First-principles data

film of Pb(111) on NbN(110); r²SCAN+rVV10; spacing: 2.47 Å
La₆FeBi₂ (Fm-3m); r²SCAN+rVV10; wavelength (dip in reflectance): 690 nm; reflectance (dip in reflectance): 44 %
Fe2Pd4CuAg (P4/mmm), 1 + 1 superlattice; PBEsol+DMFT; largest lasting moment of a d shell in the paramagnet: 2.829 μB; largest instantaneous moment of a d shell: 2.966 μB
crystalline Rh on amorphous HfO2; r²SCAN (remark: a learned potential made the glass); work function of the parted electrode: 5.107 eV; unrelaxed work of separation: 1.434 J/m²
NaInSnO₄ (Pmc2₁), (010)-oriented surface; r²SCAN; surface energy: 0.9 J/m²
SrMgNiH₄ (P2₁3), Sr vacancy; r²SCAN with HSE06 band edges; unpaired electrons (charge 0): 2; unpaired electrons (charge -1): 1; unpaired electrons (charge -2): 0.00
Pnma ZrGe(010) grown on Cm AlGa₃N₄(010) [wurtzite (11-20)]; r²SCAN+rVV10; shortest distance across: 1.97 Å; interface dipole: -0.53 eV
Pr₃Sb₅O₁₂ (I-43m); r²SCAN; mean phonon frequency (Pr): 141 cm-1; mean phonon frequency (Sb): 163 cm-1; mean phonon frequency (O): 392 cm-1
Na2CaP2O7 (P-1); r²SCAN; electrons per atom (filled shells, P 3p): 1.1; band centre from the valence band top (filled shells, P 3p): -4.59 eV; electrons per atom (filled shells, O 2p): 5.1; band centre from the valence band top (filled shells, O 2p): -2.28 eV
Ca₃PtAl₃ (C2/m); r²SCAN; plasma frequency: 3.54 eV; rms Fermi velocity: 4.62 ×10⁵ m/s; resistivity times mean free path: 19.9 ×10⁻¹⁶ Ω m²; lowest plasma frequency: 2.19 eV; highest plasma frequency: 5.16 eV; resistivity times mean free path along best axis: 10.4 ×10⁻¹⁶ Ω m²
BiCuOSe (P4/nmm); HSE06 + SOC; undoped Seebeck coefficient (600 K): -328 μV/K; undoped Seebeck coefficient (900 K): -253 μV/K
Sc₃Zr₃CuTe₂ (P-62m); r²SCAN; plasma frequency: 3.01 eV; rms Fermi velocity: 3.47 ×10⁵ m/s; resistivity times mean free path: 19.1 ×10⁻¹⁶ Ω m²; lowest plasma frequency: 1.13 eV; highest plasma frequency: 4.97 eV; resistivity times mean free path along best axis: 7.05 ×10⁻¹⁶ Ω m²
Y2Be2SiO7 (P21); r²SCAN; density: 4.35 g/cm³; cohesive energy: 6.75 eV/atom [measured: Y2Be2SiO7 (P-421m): density 4280 kg/m³, or 4.28 g/cm³]
Eu3MgTa2O9 (P-3m1); r²SCAN; mean Bader basin volume (Eu): 17.6 Å³; mean Bader basin volume (Mg): 4.3 Å³; mean Bader basin volume (Ta): 8.7 Å³; mean Bader basin volume (O): 13.0 Å³
a-Nb₀.₈Y₀.₂O₂.₃ on GaN; dielectric-dependent PBE0 (remark: a learned potential made the glass); calculated insulator gap: 5.303 eV
Pd(001) on LaGaO3(120) (orthorhombic perovskite structure); r²SCAN+rVV10 with HSE06 band edges; electron barrier: 2.98 eV